First-principles data

We ran r2SCAN on the Mössbauer hyperfine parameters of 151Eu in EuNi2SiP (I4mm) and found that its isomer shift against EuF3 (Eu) is -5.9 mm/s, its quadrupole coupling (Eu) is -2.31 mm/s, its field gradient Vzz (Eu) is -1.84 ×10²¹ V/m² and its field gradient's asymmetry (Eu) is 0.17.

We ran r2SCAN on the 151Eu Mössbauer spectrum of K2EuNb6F18 (R-3) and found that its isomer shift against EuF3 (Eu) is -12.6 mm/s, its quadrupole coupling (Eu) is -1.18 mm/s, its field gradient Vzz (Eu) is -0.94 ×10²¹ V/m² and its field gradient's asymmetry (Eu) is 0.00.

We ran r2SCAN on the Mössbauer hyperfine parameters of 151Eu in KRaEuWO6 (F-43m) and found that its isomer shift against EuF3 (Eu) is 2.3 mm/s.